First-principles data

crystal	space group	case	functional	remark	result
AgK5O2Te	P4/mmm	-	r²SCAN+rVV10	-	nearest neighbours (Ag–O) 2.00 Å; nearest neighbours (K–O) 2.64 Å; nearest neighbours (K–Te) 3.58 Å
InSiTe3	-	2D form, under an in-plane biaxial strain of +3%	LDA	-	ionization energy 5.56 eV
InOAt	Pmmn	-	r²SCAN shifted to the HSE06 gap with spin–orbit coupling	-	refractive index at long wavelengths 2.58; electronic permittivity 6.64; refractive index at 589 nm 2.71; birefringence at long wavelengths 0.646; birefringence at 589 nm 0.780; onset of direct absorption at 1 per μm 0.77 eV
quadruple perovskite DyCu3Fe4O12	Im-3	-	HSE06	-	electronic permittivity 7.83; refractive index 2.80; birefringence 0.000; reflectance below the gap 0.224; electronic polarisability 33.1 Å³ per formula unit
Zn2AuCaSi	I4mm	[100] axis strained by -3.6%, remaining dimensions unchanged	r²SCAN+SOC	-	density of states within about 0.2 eV of the Fermi level 0.302 states/eV per atom; energy relative to the unstrained cell 11.59 meV/atom; uniaxial stress, positive in tension -5.524 GPa
TiZr2C3	Immm	spin-orbit: if heavy	r²SCAN	-	logarithmic mean energy of the phonons that couple in r2SCAN, with any correction for spin-orbit coupling 38.6 meV; product of λ and the phonons' mean square energy in r2SCAN, with any correction for spin-orbit coupling 554 meV²
Y4N2S3	C2/m	-	r²SCAN	without LO-TO splitting	top optical phonon 662 cm-1
NiK3Cs2As2	P63/mmc	-	r²SCAN+rVV10	-	field gradient Vzz (Cs) -2.71 ×10²¹ V/m²; field gradient's asymmetry (Cs) 0.34; quadrupole coupling size (Cs) 0.225 MHz; highest NQR line (Cs) 0.048 MHz; field gradient Vzz (Ni) -1.82 ×10²¹ V/m²; field gradient's asymmetry (Ni) 0.63